| crystal | symmetry | theory | remark | result |
|---|---|---|---|---|
| tetragonal tantalum monoxide (TaO) | I-4m2, No. 119 | DFT (r2SCAN) | doubtful | unit cell volume (4 atoms) 50.46 Å³ |
| Sr2TiSnO6 | P4/mmm | DFT-LDA | - | unit cell volume 123.7 Å³; number of atoms in the cell 10; volume per atom 12.37 Å³ |
| rhombohedral Th2Zn2Te | R-3m, No. 166 | r2SCAN+rVV10 | - | unit cell volume (hexagonal axes, 15 atoms) 385.2 Å³ |
| orthorhombic LiNi2FeO4 | Imma, No. 74 | r2SCAN+U | - | unit cell volume 287.0 Å³; number of formula units Z 4; volume per atom 8.970 Å³ |
| hcp gadolinium | P6_3/mmc, No. 194 | DFT (PBEsol) | - | unit cell volume 61.28 Å³; number of atoms in the cell 2 |
| cubic Pr6Fe16Ge7 | Fm-3m, No. 225 | DFT (PBE) | - | unit cell volume 1919 Å³; number of formula units Z 4 |
| hexagonal RbLuO2 | P6_3/mmc, No. 194 | r2SCANh | - | unit cell volume (8 atoms) 129.3 Å³ |
| cubic Cs2NaIrF6 | Fm-3m, No. 225 | DFT (r2SCAN) | - | unit cell volume 669.0 Å³; number of formula units Z 4 |
| monoclinic SnGeIn4Te8 | P2/m, No. 10 | r2SCAN+rVV10 | - | unit cell volume 432.5 Å³; number of formula units Z 1; volume per atom 30.89 Å³ |
| tetragonal YCoOsGe2 | I-4m2, No. 119 | DFT (r2SCAN) | - | unit cell volume (10 atoms) 167.8 Å³; volume per atom 16.78 Å³ |
| tetragonal HfTiZr4Sn4 | P4/m, No. 83 | DFT (r2SCAN) | - | unit cell volume 222.2 Å³; number of formula units Z 1 |
| CsCuHg2Se3 | P42/mmc | hybrid DFT (HSE06) | - | unit cell volume 410.5 Å³; number of atoms in the cell 14; volume per atom 29.32 Å³ |
| tetragonal TiNb2WCo2 | I4mm, No. 107 | DFT (r2SCAN) | - | unit cell volume 353.3 Å³; number of formula units Z 4 |
| YScSe3 | Pnma | DFT (PBEsol) | - | unit cell volume 466.0 Å³; number of atoms in the cell 20; volume per atom 23.30 Å³ |
| monoclinic KLaSn2O6 | C2/m, No. 12 | hybrid DFT (HSE06) | - | unit cell volume 372.6 Å³; number of atoms in the cell 20 |
| Mo2S3Te | P3m1 | rVV10 | - | unit cell volume 121.7 Å³; number of atoms in the cell 6; volume per atom 20.29 Å³ |
| tetragonal Fe9Ga2Ge | I4/mmm, No. 139 | DFT (PBE) | - | unit cell volume 288.1 Å³; number of formula units Z 2 |
| C22H16N2 | P21/c | HSE06+D3 | - | unit cell volume (80 atoms) 815.8 Å³; volume per atom 10.20 Å³ |
| rhombohedral KLiTa2O6 | R32, No. 155 | DFT (PBEsol) | - | unit cell volume (hexagonal axes, 30 atoms) 360.0 Å³ |
| diopside (calcium magnesium metasilicate) | C2/c, No. 15 | r2SCANh | - | unit cell volume (Z = 4) 436.8 Å³ |
| rhombohedral TlGaSSe | R3m, No. 160 | AM05 | - | unit cell volume (hexagonal axes, 12 atoms) 268.7 Å³ |
| 1T-chromium diselenide | - | r2SCAN+rVV10 | - | unit cell volume 60.78 Å³; number of formula units Z 1 |
| monoclinic Ta2N3Cl | C2/m, No. 12 | DFT (r2SCAN) | - | unit cell volume (Z = 4) 382.1 Å³; volume per atom 15.92 Å³ |
| trigonal Ga3AlN3As | P3m1, No. 156 | DFT (PBE) | - | unit cell volume (8 atoms) 113.2 Å³ |